According to r²SCAN+rVV10, tetragonal HfO2(001) covered by ThGe(100) (remark: this method failed a lab check: work of separation) has a work of separation (WoS) of 1.46 J m⁻².
At the a hydrogen-like model (on r²SCAN+rVV10's band mass) level, an Al dopant on a Cd site (AlCd) in SnGa2CdAs4 in I-42m, tetragonal (remark: a hydrogen-like estimate) shows a HSE06 donor ionization energy of 0.00 eV and a deepest defect energy level above the VBM or below the CBM, whichever is closer (DFT-HSE06) of 0.00 eV.
According to the study of a defect (r²SCAN, against HSE06's band edges), the Ag interstitial (Ag_i) in wurtzite cadmium(II) selenide has a defect formation energy E_f (E_F at midgap, most favorable chemical potentials) of 0.57 eV and an interstitial formation energy at mid-gap (elemental reference) of 0.57 eV.
According to HSE06, a W dopant on a Hf site (WHf) in a-Hf16.67Si16.67O66.67 (at.%) (remark: this method missed its lab check; a learned potential made the glass; often inside a band) has a trap level σ over sites (vertical transition 0 → -1, energies from E_v) of 0.10 eV.